Cu5Mg [P6/mmm] by mBEEF → heat of formation -0.05 eV/atom
YRbS2 [R-3m] by r2SCAN+rVV10 → heat of formation -2.18 eV/atom
NiVSi [P6_3/mmc] by r²SCAN → heat of formation -0.50 eV/atom
SrPbMo2O8 [I-4] by LAK (remark: doubtful: it includes the strain energy of another functional's geometry) → heat of formation -2.55 eV/atom
AlCd2 [Immm] by r²SCAN → heat of formation 0.14 eV/atom
InNiCa [Pnma] by r²SCAN → heat of formation -0.33 eV/atom
AsIn2AlO6 [R3] by GGA-PBEsol → heat of formation -1.78 eV/atom
SnGe2STe2 [Imm2] by vdW-DF2 (remark: doubtful: it includes the strain energy of another functional's geometry) → heat of formation -0.17 eV/atom
Ba5Sr3Au2 [Ibam] by r²SCAN → heat of formation -0.34 eV/atom
CaB6 [Pm-3m] by vdW-DF-cx → heat of formation -0.41 eV/atom [measured: formation enthalpy -28.6 kcal/mol (298 K)]
HfNi2Sb [Fm-3m] by GGA-PBEsol → heat of formation -0.42 eV/atom
InCoFeTa [F-43m] by r²SCAN → heat of formation -0.04 eV/atom